Calculated properties

Within r²SCAN+rVV10, CdSbI in P2_1/m is found to have a single-crystal elastic constant C46 of 0.8 GPa.
BaCu2SnGe (barium copper tin germanide) in I4mm ((001) in-plane biaxial strain of +2.4%) was studied in r²SCAN, where its length of lattice vector a equals 4.608 angstrom, its cell parameter along the c axis equals 10.59 angstrom, its density equals 6.729 g/cm3, its average nearest-neighbour interatomic distance equals 2.746 angstrom, its d_min(Ba–first shell) equals 3.420 angstrom and its largest Ba–ligand distance in the first coordination shell equals 3.863 angstrom.
Within r²SCAN, Sr2CrPaS6 (strontium chromium protactinium sulfide) in P2_1/c (remark: without LO-TO splitting) is found to have a highest optical phonon frequency at Γ of 394 cm^-1.
ReNiPdSe6 (rhenium nickel palladium selenide) in P312 (lattice fixed to that of MnNiPdSe6) was studied in r²SCAN+rVV10, where its density of states within about 0.2 eV of the Fermi energy equals 0.779 states/eV per atom.